When CuSc2Se4 (space group Fd-3m) is calculated with Boltzmann equation in r2SCAN+rVV10 (remark: without scattering by electrons; metallic, and in good metals electrons carry most of the heat; the lattice part leaves out scattering by electrons, so may be too high), the lattice thermal conductivity anisotropy ratio κ_max/κ_min at 300 K (BTE, r2SCAN) is 1.00, the minimum over directions of the lattice thermal conductivity κ_l at 300 K from r2SCAN Boltzmann transport is 5.55 W/(m·K) and the isotropic average of the lattice thermal conductivity tensor at 300 K (Boltzmann transport, r2SCAN meta-GGA) is 5.55 W/(m·K).
We ran HSE on Nb on Ti's site in Ba4Ti3O10 (space group Fmm2) (site 4a at 0 0 0.49) (remark: further charges may be stable) and found that its donor level (+1/0) above E_v is 3.56 eV and its donor level (+1/0) below E_c is 0.28 eV.
When Sb4SeTe5 (space group C2/m) is calculated with GGA-PBEsol, the lowest optical-branch frequency at the BZ center (negative for an imaginary mode) is -40.28 1/cm.
When Pd substituting for Pt (Pd_Pt) in Ir3Pt (space group C2/m) (1 of 9 replaced) is calculated with HSE, the mean density of states in a window of roughly ±0.4 eV centred on E_F is 0.811 states/eV per atom.
We ran r2SCAN+rVV10 on NH4Mo7S14·3NH3 (space group P3) and found that its D_calc is 3.40 g/cm³, its ΔE vs. competing phases is 8 meV atom⁻¹, its cohesive energy is 4.24 eV atom⁻¹ and its density of states at the Fermi level is 0.15 per eV per atom.
We ran HSE06+D3 on Zr2SnS6 (space group P-3m1) and found that its lattice parameter a is 3.657 Å, its c-axis lattice parameter is 18.09 Å, its D_calc is 3.913 g/cm³, its mean nearest-neighbour distance is 2.557 Å, its shortest S–X distance (X in the first shell) is 2.555 Å and its longest S bond length in the first coordination shell is 2.559 Å.
We ran GGA-PBEsol on Y2In2GaN5 (space group R-3m) and found that its harmonic average of the effective mass of holes over crystal directions is 0.654 mₑ, its G_Hill is 70.64 GPa, its VRH Young's modulus is 187.2 GPa, its elastic constant C11 is 310.1 GPa and its elastic constant C12 is 135.8 GPa.
We ran r2SCAN+rVV10 with HSE06 band edges on a Te-site vacancy (V_Te) in MgCd4Te5 (space group R3m) (under growth conditions most conducive to the defect, on the 3a site at (0, 0, 0.55)) (remark: further charges may be stable) and found that its energy of formation for net charge +2 with the electron chemical potential at the VBM is 0.15 eV, its energy of formation for net charge 0 with the electron chemical potential at the VBM is 1.67 eV, its energy of formation for net charge -1 with the electron chemical potential at the VBM is 3.33 eV and its energy of formation for net charge -2 with the electron chemical potential at the VBM is 4.81 eV.